DFT results

crystal; space group; system; functional; remark; result
BaB2C2; I4/mcm; -; r2SCAN shifted to the HSE06 gap; -; "calculated E_onset − Eg 1.04 eV; lowest photon energy with direct absorption coefficient α_dir ≥ 10 μm⁻¹ 1.55 eV; direct absorption coefficient at 589 nm 37 per μm; η_max of an ideal 0.5 μm thick solar cell (direct transitions only) 4.8 %"
Sr6CaZr(BO3)6; R-3; calculated at 300 K; DFT (r2SCAN); -; "grain-interior phonon thermal conductivity parallel to a at 100 nm grain size 1.1 W m-1 K-1; lattice thermal conductivity κL of an individual 100 nm crystallite along the b axis 1.1 W m-1 K-1; κL along c in a single 100 nm grain 1.4 W m-1 K-1"
Rb5Ge2O6; C2/c; -; DFT (r2SCAN); -; ΔHf -1.7 eV per atom
CoRh3Zn2; P4/mmm; -; DFT (r2SCAN); -; "CIELAB lightness L* 82; CIE a* -1; colour coordinate b* 1; chroma in the CIE L*a*b* colour space 2"
CsNpPo2; P63/mmc; -; r2SCAN+rVV10; Four compounds that might be among its lowest competing phases went uncalculated, so the energy above the hull may be too low; energy above hull (E_hull) 0.0 meV atom⁻¹
RbLi2F3; Immm; -; AM05; doubtful: it relaxed to a cell whose proportions differ from the given one's by over 8%; lowest ω_opt(Γ) (< 0 if imaginary) 85.27 1/cm
Ba3V2S7; P63; -; r2SCAN+rVV10; -; "energy above hull (E_hull) 0.0 meV atom⁻¹; crystal binding energy relative to isolated atoms 5.01 eV per atom; crystallographic density Dx 3.86 g cm⁻³"
C8H20Br2CoO6; P-1; -; r2SCAN+rVV10 shifted to the HSE06 gap; -; "refractive index at 589 nm for light polarized at 40° to a 1.56; refractive index for 589 nm light polarised at an angle of 52° to the b-axis 1.57; refractive index at 589 nm at 29° to the c axis 1.61"
BaY2O4; Cmcm; -; DFT (r2SCAN); -; highest LO frequency of the IR-active modes 600 1/cm
Zr5Ru4Ag; P4/mmm; -; DFT (r2SCAN); -; "rigidity modulus 69.0 GPa; Young's modulus of elasticity 182 GPa; Poisson ratio 0.32; crystallographic density Dx 8.98 g cm⁻³; B 167 GPa; universal elastic anisotropy index 0.26"
Rb2U3MoO12; C2/m; -; r2SCAN+U shifted to the HSE06 gap; -; "long-wavelength limit of the optical refractive index n∞ 2.18; high-frequency relative permittivity 4.74; n(589 nm) 2.40; long-wavelength birefringence 0.109; refractive-index anisotropy at 589 nm 0.431; lowest photon energy with direct absorption coefficient α_dir ≥ 1 μm⁻¹ 1.70 eV"
Cs3Mg2H7; P21/m; -; hybrid DFT (HSE06); -; calculated band gap 4.2 eV